Calculated properties

CoNi₂Cu₂ (R3m, rhombohedral) by r2SCAN => conventional cell volume (hexagonal axes, Z = 3) 163.7 Å³
Al₆P₅As (P3m1, trigonal) by MS2 => conventional cell volume 249.8 Å³, number of formula units Z 1, volume per atom 20.82 Å³
HfSn₂ (I4/mcm, tetragonal) by PBEsol => unit cell volume (Z = 4) 293.9 Å³
In₂SeS (R3m, rhombohedral) by MACE-MPA-0 (machine-learned potential) => unit-cell volume (hexagonal axes) 313.3 Å³, number of formula units Z 3
SrCa₃Pb₁₂ (Im-3m, cubic) by PET-OMAD-S (machine-learned potential) => conventional cell volume (32 atoms) 931.8 Å³
HfZr₃Ti (Cmcm, orthorhombic) by r2SCAN => volume of the conventional unit cell 437.8 Å³, number of atoms in the cell 20, volume per atom 21.89 Å³
Ba2Ni2SnP (Cmc21) by r2SCAN => volume of the unit cell 621.6 Å³, number of formula units Z 4
ScInTiSiO₇ (P1, triclinic) by MACE-MPA-0 (machine-learned potential) => cell volume 142.9 Å³, number of formula units Z 1
Ba2V3O9 (P21) by r²SCAN+rVV10 => conventional cell volume 406.4 Å³, number of atoms in the cell 28, volume per atom 14.52 Å³
LaAu₃Si₂ (Cmcm, orthorhombic) by r²SCAN+rVV10 => unit-cell volume (24 atoms) 457.2 Å³, volume per atom 19.05 Å³
Pt₂Pd₃Si₄ (P3m1, trigonal) by PET-OMat-S (machine-learned potential) => unit cell volume 147.7 Å³, number of atoms in the cell 9, volume per atom 16.41 Å³
HfPtIn (P-62m, hexagonal) by MACE-MPA-0 (machine-learned potential) => unit cell volume 173.9 Å³, number of formula units Z 3
MgZn₄O₅ (I-4m2, tetragonal) by r²SCAN+rVV10 => volume of the unit cell 234.0 Å³, number of atoms in the cell 20
Sc₂RuZn₂ (I4/mmm, tetragonal) by r2SCAN => conventional cell volume 169.5 Å³, number of formula units Z 2
NbTeSeI₂ (C2/m, monoclinic) by r²SCAN+D3(BJ) => volume of the conventional unit cell (Z = 4) 632.8 Å³
Sc₂Be₅C₄ (P6₃/mmc, hexagonal) by r2SCAN => unit cell volume (Z = 2) 192.9 Å³
ZrSnSe₂Te₂ (C2/m, monoclinic) by optB88-vdW => unit cell volume (Z = 2) 364.2 Å³
Mn₃Ni₉Ga₄ (P4/mmm, tetragonal) by r2SCAN => unit cell volume (Z = 1) 188.2 Å³
Ba₂CeThP₄ (P2/m, monoclinic) by r²SCAN+rVV10 => cell volume (Z = 1) 234.0 Å³
BaSrAu₄ (Immm, orthorhombic) by PBEsol => cell volume V (12 atoms) 310.5 Å³
pyrite-type silicon(IV) oxide by r²SCAN-L => unit-cell volume (Z = 4) 88.20 Å³
ZrCu₂Be₂Si (Cmmm, orthorhombic) by r2SCAN => cell volume V 145.9 Å³, number of atoms in the cell 12
dolomite-type CdMgC₂O₆ by PET-MAD-S 1.6 (machine-learned potential) => volume of the conventional unit cell (hexagonal axes, 30 atoms) 308.7 Å³
KReH₂Br₈ (P-1, triclinic) by r²SCAN+rVV10 => volume of the conventional unit cell 345.8 Å³, number of atoms in the cell 12, volume per atom 28.82 Å³
MnPt2Se6 (P-31m) by r²SCAN+rVV10 => unit cell volume 190.1 Å³, number of formula units Z 1
Cu2SbPS6 (Cm) by BEEF-vdW => unit cell volume (Z = 2) 497.8 Å³
PdCu₂In₂ (R-3m, rhombohedral) by r2SCAN => unit cell volume (hexagonal axes) 242.5 Å³, number of atoms in the cell 15
In₆MoO₁₂ (R-3, rhombohedral) by r2SCAN => conventional cell volume (hexagonal axes) 700.5 Å³, number of formula units Z 3
BaSrCa₂F₈ (I4/mmm, tetragonal) by r2SCAN => unit cell volume 375.4 Å³, number of formula units Z 2
Cd₄HgSeTe₄ (Cm, monoclinic) by PBEsol => unit-cell volume (20 atoms) 655.5 Å³
ZrTiZn (P4/nmm, tetragonal) by r2SCAN => cell volume 108.8 Å³, number of atoms in the cell 6, volume per atom 18.14 Å³
Cs₂TaBr₆ (Fm-3m, cubic) by r2SCAN => unit cell volume (36 atoms) 1276 Å³, volume per atom 35.46 Å³